DFT results

We ran r²SCAN on LuInO₃ in No. 62 and found that its VB1–VB2 splitting is 0.07 eV.